Computed values

PET-OMat-S (machine-learned potential) run on Li2CuSn (F-43m) finished: shear modulus (Hill average) = 32.38 GPa, Young's modulus (Hill average) = 81.02 GPa, elastic constant C11 = 74.19 GPa, elastic constant C12 = 44.31 GPa, elastic constant C44 = 53.99 GPa, Poisson's ratio (Hill average) = 0.251